DFT results

Calculations on Se$_{6}$TaTiZr (space group P3m1) (+1.5% biaxial strain in the (0001) plane) with r²SCAN+rVV10 yield a V/N of 23.7 Å^3/atom. Calculations on ordered BeTe$_{0.6}$Se$_{0.4}$ (space group I$\bar{4}$m2) with DFT (r2SCAN) yield a V/N of 20.4 Å^3/atom.